compound & space group & system & functional & remark & result \\
\hline
ordered Hf$_{0.25}$Zr$_{0.75}$O$_{2}$ & I$\bar{4}$2m & Nb at the Zr position, site 4d at 0 0.5 0.25 & r2SCAN with HSE06 band edges & - & no. of unpaired e⁻ (charge +1) 0.00; no. of unpaired e⁻ (charge 0) 1; no. of unpaired e⁻ (charge -1) 2 \\
BaSO4 & Pnma & Na on Ba's site & r2SCAN with HSE06 band edges & further charges may be stable & no. of unpaired e⁻ (charge 0) 1; no. of unpaired e⁻ (charge -1) 0.00 \\
cesium cadmium tin selenide Cs$_{2}$CdSn$_{3}$Se$_{8}$ & P2$_{1}$2$_{1}$2$_{1}$ & N at the Se position, site 4a at 0.02 0.11 0.74 & r2SCAN+rVV10 with HSE06 band edges & further charges may be stable & no. of unpaired e⁻ (charge 0) 1; no. of unpaired e⁻ (charge -1) 0.00 \\
BaN$_{8}$OSi$_{6}$ & Imm2 & C at the N position, site 4d at 0 0.31 0.81 & r2SCAN with HSE06 band edges & further charges may be stable & no. of unpaired e⁻ (charge 0) 1; no. of unpaired e⁻ (charge -1) 0.00 \\
B1 CaS & - & N at the S position & r2SCAN with HSE06 band edges & further charges may be stable & no. of unpaired e⁻ (charge +2) 1; no. of unpaired e⁻ (charge 0) 1; no. of unpaired e⁻ (charge -1) 0.00 \\
ilmenite-type TiSnO3 & R-3 & In on Sn's site & r2SCAN+rVV10 with HSE06 band edges & further charges may be stable & no. of unpaired e⁻ (charge 0) 1; no. of unpaired e⁻ (charge -1) 0.00 \\
C2H9BKN & P21/c & B vacancy & r2SCAN+rVV10 with HSE06 band edges & - & no. of unpaired e⁻ (charge +1) 0.00; no. of unpaired e⁻ (charge 0) 1; no. of unpaired e⁻ (charge -1) 0.00 \\
WMoSe4 & P-3m1 & Se vacancy, site 2d at 1/3 2/3 0.44 & r2SCAN+rVV10 with HSE06 band edges & - & no. of unpaired e⁻ (charge 0) 0.00; no. of unpaired e⁻ (charge -1) 1 \\
wurtz-stannite CdCu$_{2}$S$_{4}$Si & - & In at the Cd position & r2SCAN with HSE06 band edges & - & no. of unpaired e⁻ (charge +1) 0.00; no. of unpaired e⁻ (charge 0) 1; no. of unpaired e⁻ (charge -1) 0.00 \\
Cd$_{4}$OS$_{3}$ & Pmn2$_{1}$ & S-on-Cd antisite defect, site 2a at 0 0.82 0.45 & r2SCAN with HSE06 band edges & - & no. of unpaired e⁻ (charge +2) 0.00; no. of unpaired e⁻ (charge +1) 1; no. of unpaired e⁻ (charge 0) 0.00 \\
CuS$_{3}$Sb & R$\bar{3}$ & Cu-site vacancy & r2SCAN+rVV10 with HSE06 band edges & - & no. of unpaired e⁻ (charge 0) 1; no. of unpaired e⁻ (charge -1) 0.00 \\
magnesium zinc telluride MgZn$_{2}$Te$_{3}$ & Cc & Zn-site vacancy, site 4a at 0.0 0.25 0.5 & r2SCAN+rVV10 with HSE06 band edges & further charges may be stable & no. of unpaired e⁻ (charge -1) 1; no. of unpaired e⁻ (charge -2) 0.00 \\
ordered GeSe$_{0.75}$S$_{0.25}$ & P$\bar{1}$ & N at the S position & r2SCAN+rVV10 with HSE06 band edges & further charges may be stable & no. of unpaired e⁻ (charge 0) 1; no. of unpaired e⁻ (charge -1) 0.00 \\
forsterite (Mg2SiO4) & Pnma & interstitial Mg & r2SCAN with HSE06 band edges & further charges may be stable & no. of unpaired e⁻ (charge +2) 0.00; no. of unpaired e⁻ (charge +1) 1; no. of unpaired e⁻ (charge 0) 0.00 \\
LuTaO4 & I41/a & Ti on Ta's site & r2SCAN with HSE06 band edges & further charges may be stable & no. of unpaired e⁻ (charge +1) 0.00; no. of unpaired e⁻ (charge -1) 0.00; no. of unpaired e⁻ (charge -2) 1 \\
Al2MoO6 & P42/mnm & Ni on Mo's site & r2SCAN with HSE06 band edges & further charges may be stable & no. of unpaired e⁻ (charge 0) 2; no. of unpaired e⁻ (charge -1) 1; no. of unpaired e⁻ (charge -2) 0.00 \\